Simulation summary

formula, space group, functional, remark, alloy formation enthalpy from the I-42m parent compounds Tl2CdGeSe4 and In2CdGeSe4 [meV/atom]
TlInCdGeSe4, I222, rMS-RPBEl, doubtful: the cell and its end members may not have kept one structure, 1.352